DFT results

crystal, symmetry, functional, result
MgPd6Ga, P4/mmm, r²SCAN, volume of the conventional unit cell (Z = 1) 120.1 Å³
MgSc2O4, P4122, HSEsol, unit cell volume 321.7 Å³; number of atoms in the cell 28
LiTiRhSn, F-43m, PBEsol, unit cell volume 240.9 Å³; number of atoms in the cell 16
SnFBr, P4/nmm, PBEsol, cell volume 125.1 Å³; number of formula units Z 2
Au3VTe4, P-43m, PBEsol, unit-cell volume (Z = 1) 234.2 Å³
CsTl2I3, P-3m1, rSCAN, volume of the unit cell (6 atoms) 290.8 Å³; volume per atom 48.47 Å³
ZrTi2Os3, P-3m1, LDA, volume of the unit cell (Z = 1) 89.58 Å³; volume per atom 14.93 Å³
Ir2SeSF2, Pm, r2SCAN+rVV10, unit cell volume 98.66 Å³; number of atoms in the cell 6
VSn, I4/mmm, PBEsol, unit cell volume (Z = 4) 148.9 Å³
Fr2NaGaCl3F3, Fmm2, PBEsol, unit-cell volume 959.5 Å³; number of atoms in the cell 40; volume per atom 23.99 Å³
RbCd2BO3Cl2, R32, LDA, "unit cell volume (hexagonal axes, 27 atoms) 634.5 Å³"
LuPd2Sb, Fm-3m, r²SCAN, cell volume 300.2 Å³; number of atoms in the cell 16